Al₃RuTi₂ (No. 194) was studied in DFT-r2SCAN, where its principal EFG component V_zz at the Ti site equals 1.20 ×10²¹ V/m², its η_Q(Ti) equals 0.00, its Ti quadrupolar coupling constant C_Q (absolute value) equals 7.19 MHz, its max. NQR freq. (Ti) equals 1.54 MHz, its principal EFG component V_zz at the Ru site equals 2.00 ×10²¹ V/m² and its η_Q(Ru) equals 0.00.
RbK3Au2Sb2 (Pm) was studied in r2SCAN+rVV10, where its principal EFG component V_zz at the Rb site equals -2.31 ×10²¹ V/m², its η_Q(Rb) equals 0.37, its Rb quadrupolar coupling constant C_Q (absolute value) equals 7.47 MHz and its max. NQR freq. (Rb) equals 3.82 MHz.
OsLiNaBr₆ (No. 163) was studied in r2SCAN+rVV10, where its principal EFG component V_zz at the Na site equals -0.22 ×10²¹ V/m², its η_Q(Na) equals 0.47, its Na quadrupolar coupling constant C_Q (absolute value) equals 0.552 MHz, its max. NQR freq. (Na) equals 0.286 MHz and its principal EFG component V_zz at the Li site equals 0.013 ×10²¹ V/m².
Within r2SCAN+rVV10, CdMgTl₂Br₆ (No. 148) is found to have a principal EFG component V_zz at the Tl site of 7.61 ×10²¹ V/m², a η_Q(Tl) of 0.00, a principal EFG component V_zz at the Mg site of 0.15 ×10²¹ V/m², a η_Q(Mg) of 0.00, a Mg quadrupolar coupling constant C_Q (absolute value) of 0.719 MHz and a max. NQR freq. (Mg) of 0.216 MHz.
Within DFT-r2SCAN, IrTlNaF₆ (No. 163) is found to have a principal EFG component V_zz at the Na site of 0.65 ×10²¹ V/m², a η_Q(Na) of 0.00, a Na quadrupolar coupling constant C_Q (absolute value) of 1.63 MHz, a max. NQR freq. (Na) of 0.817 MHz and a η_Q(Tl) of 0.00.
Within DFT-r2SCAN, Ra4La2RuSbO12 (R-3m) is found to have a principal EFG component V_zz at the La site of -0.176 ×10²¹ V/m², a η_Q(La) of 0.85, a La quadrupolar coupling constant C_Q (absolute value) of 0.876 MHz, a max. NQR freq. (La) of 0.173 MHz, a principal EFG component V_zz at the Ru site of 0.159 ×10²¹ V/m² and a η_Q(Ru) of 0.36.
Sr3Fe2(SeO3)6 (R-3c) was studied in r2SCAN+U, where its principal EFG component V_zz at the Sr site equals 5.13 ×10²¹ V/m², its η_Q(Sr) equals 0.96, its Sr quadrupolar coupling constant C_Q (absolute value) equals 37.8 MHz, its max. NQR freq. (Sr) equals 5.81 MHz, its principal EFG component V_zz at the Se site equals -36.0 ×10²¹ V/m² and its η_Q(Se) equals 0.15.
Cr4ZnGaN2 (P-6m2) was studied in DFT-r2SCAN, where its principal EFG component V_zz at the Zn site equals -6.56 ×10²¹ V/m², its η_Q(Zn) equals 0.37, its Zn quadrupolar coupling constant C_Q (absolute value) equals 19.3 MHz, its max. NQR freq. (Zn) equals 5.65 MHz, its principal EFG component V_zz at the Ga site equals -12.2 ×10²¹ V/m² and its η_Q(Ga) equals 0.11.
SnGa₄Mg₅ (No. 123) was studied in DFT-r2SCAN, where its principal EFG component V_zz at the Sn site equals -7.46 ×10²¹ V/m² and its η_Q(Sn) equals 0.00.
Within DFT-r2SCAN, Ni₉VSc₂ (No. 123) is found to have a principal EFG component V_zz at the Sc site of -0.02 ×10²¹ V/m², a principal EFG component V_zz at the V site of -0.70 ×10²¹ V/m², a η_Q(V) of 0.00, a V quadrupolar coupling constant C_Q (absolute value) of 0.878 MHz and a max. NQR freq. (V) of 0.188 MHz.
Within r2SCAN+U, TaCoLaBaO₆ (No. 8) is found to have a principal EFG component V_zz at the Ta site of -3.51 ×10²¹ V/m², a η_Q(Ta) of 0.40, a Ta quadrupolar coupling constant C_Q (absolute value) of 269 MHz and a max. NQR freq. (Ta) of 56.7 MHz.
Within DFT-r2SCAN, RhMnGe (No. 194) is found to have a principal EFG component V_zz at the Mn site of -0.25 ×10²¹ V/m², a η_Q(Mn) of 0.00, a Mn quadrupolar coupling constant C_Q (absolute value) of 2.02 MHz, a max. NQR freq. (Mn) of 0.607 MHz, a principal EFG component V_zz at the Rh site of 7.35 ×10²¹ V/m² and a η_Q(Rh) of 0.00.
Within r2SCAN+rVV10, C3H2F3N (P212121) is found to have a principal EFG component V_zz at the N site of 1.40 ×10²¹ V/m², a η_Q(N) of 0.20, a N quadrupolar coupling constant C_Q (absolute value) of 0.691 MHz and a max. NQR freq. (N) of 0.553 MHz.
ZnMgO₂ (No. 122) was studied in DFT-r2SCAN, where its principal EFG component V_zz at the Mg site equals -0.087 ×10²¹ V/m², its η_Q(Mg) equals 0.00, its Mg quadrupolar coupling constant C_Q (absolute value) equals 0.420 MHz, its max. NQR freq. (Mg) equals 0.126 MHz, its principal EFG component V_zz at the Zn site equals -0.09 ×10²¹ V/m² and its η_Q(Zn) equals 0.00.
CoLa₆Ge₂S₁₄ (No. 143) was studied in DFT-r2SCAN, where its principal EFG component V_zz at the Co site equals 10.7 ×10²¹ V/m², its η_Q(Co) equals 0.00, its Co quadrupolar coupling constant C_Q (absolute value) equals 109 MHz and its max. NQR freq. (Co) equals 23.4 MHz.
PdP3 (Im-3) was studied in DFT-r2SCAN, where its principal EFG component V_zz at the P site equals 4.43 ×10²¹ V/m² and its η_Q(P) equals 0.54.